r²SCAN predicts that KSe (Cmce) has a frequency of the lowest Γ-point optical mode (negative values denote imaginary frequencies) of 48.41 cm^-1, an ε$_{∞}$ (isotropic average) of 3.377 and a n$_{∞}$ (orientational average) of 1.838.
PBEsol gives Hf4RhZn (P4/mmm) (+3% biaxial strain in the (001) plane, other dimensions held) a frequency of the lowest Γ-point optical mode (negative values denote imaginary frequencies) of 55.00 cm^-1.
PBEsol predicts that rhombohedral Rb$_{3}$WO$_{3}$F$_{3}$ (R3) has a frequency of the lowest Γ-point optical mode (negative values denote imaginary frequencies) of 57.69 cm^-1, an ε$_{∞}$ (isotropic average) of 2.538, a n$_{∞}$ (orientational average) of 1.593 and a signed birefringence (n$_{ε}$ − n$_{ω}$) of -0.065.
HSE06 predicts that CuPSe (Pmn21) has a frequency of the lowest Γ-point optical mode (negative values denote imaginary frequencies) of 87.08 cm^-1.
r²SCAN predicts that InTeS (Cmcm) (at 4.5 GPa) has a frequency of the lowest Γ-point optical mode (negative values denote imaginary frequencies) of -27.68 cm^-1.
PET-MAD-S 1.6 (machine-learned potential) predicts that tetragonal Ti$_{5}$In (P4/mmm) has a frequency of the lowest Γ-point optical mode (negative values denote imaginary frequencies) of 103.1 cm^-1.
PET-OMat-S (machine-learned potential) predicts that orthorhombic Fe$_{14}$CoIn (Cmmm) has a frequency of the lowest Γ-point optical mode (negative values denote imaginary frequencies) of 82.13 cm^-1.
MACE-MPA-0 (machine-learned potential) predicts that Fe6Si (R-3m) has a frequency of the lowest Γ-point optical mode (negative values denote imaginary frequencies) of 159.9 cm^-1.
HSE06 gives Nb6AlBi (Pm-3, #200) (in the unit cell of Nb6InBi) a frequency of the lowest Γ-point optical mode (negative values denote imaginary frequencies) of -92.80 cm^-1.
MACE-MPA-0 (machine-learned potential) gives cubic ReSeTe (F$\bar{4}$3m) a frequency of the lowest Γ-point optical mode (negative values denote imaginary frequencies) of 61.48 cm^-1.
PBEsol predicts that Sr4ZnCdSn4O2S12 (P-4) has a frequency of the lowest Γ-point optical mode (negative values denote imaginary frequencies) of 48.32 cm^-1, an ε$_{∞}$ (isotropic average) of 5.322 and a n$_{∞}$ (orientational average) of 2.307.
HSE06 predicts that MgTi2B6 (P6/mmm) has a frequency of the lowest Γ-point optical mode (negative values denote imaginary frequencies) of 300.2 cm^-1.